r2SCAN meta-GGA run on Mn3NiP2 (space group Pmc2_1) (remark: metallic, and in good metals electrons carry most of the heat) finished: B/G = 1.44, longitudinal speed of sound = 5.51 km/s, shear-wave speed cs = 3.31 km/s, Debye sound velocity vD = 3.66 km/s, Debye temperature (ΘD) = 468 K, κph,min = 1.2 W/m-K
r²SCAN+U run on Mg30MnVO32 (space group P4/mmm) finished: B/G = 1.28, longitudinal speed of sound = 9.58 km/s, shear-wave speed cs = 5.93 km/s, Debye sound velocity vD = 6.54 km/s, Debye temperature (ΘD) = 923 K, κph,min = 2.7 W/m-K